Calculations on Tm5Pd2Bi [I4/mcm] with r2SCAN meta-GGA (remark: 4f moments left out) yield a net moment of 0.00 μB/formula unit.

Calculations on Co$_3$FeLa$_2$ [Cmcm] with r2SCAN meta-GGA yield a net moment of 0.00 μB/formula unit.

Calculations on Pb7ZnTi8O24 [Pm-3m] with HSE06 hybrid DFT yield a net moment of 0.00 μB/formula unit.

Calculations on ScHfNi10 [Pmmm] with r2SCAN meta-GGA yield a net moment of 3.49 μB/formula unit.

With HSE06+D3, we obtain for Au3(BN4O12)(NO2)4(NO3)12 [P-1] a net moment of 0.00 μB/formula unit.

Calculations on chalcopyrite CdSiAs2 [I-42d] with r2SCAN meta-GGA yield a net moment of 0.00 μB/formula unit.

With r2SCAN meta-GGA, we obtain for CdRh2S4 [Fd-3m] a net moment of 0.00 μB/formula unit.

With r2SCAN meta-GGA, we obtain for Li$_2$Pd$_2$Sn [P$\bar{3}$m1] a net moment of 0.00 μB/formula unit.

Calculations on B$_2$FeNi$_2$Pd [Fmm2] with MS1 (remark: not the ground state) yield a net moment of 2.61 μB/formula unit.

With r2SCAN+U, we obtain for ClO$_{12}$U$_5$ [Pmma] a net moment of 0.00 μB/formula unit.

Calculations on Th5Pt2In4 [Pbam] with r2SCAN meta-GGA (remark: the magnetic order is undecided) yield a net moment of 0.39 μB/formula unit.

With vdW-DF2, we obtain for CuSiO$_3$·H$_2$O [R$\bar{3}$] (remark: in its own antiferromagnetic order) a net moment of 0.00 μB/formula unit.

With r2SCAN+U+rVV10, we obtain for O$_7$V$_4$ [P$\bar{1}$] a net moment of 6.00 μB/formula unit.

With r2SCAN meta-GGA, we obtain for Ag$_5$In$_7$Tl [Imm2] a net moment of 0.00 μB/formula unit.

Calculations on Mn$_4$NbTa [F$\bar{4}$3m] with WC (remark: doubtful; other calculations of this phase find no net moment) yield a net moment of 1.42 μB/formula unit.

With DFT (PBEsol), we obtain for Co$_6$TaTi$_5$ [Cmmm] a net moment of 4.38 μB/formula unit.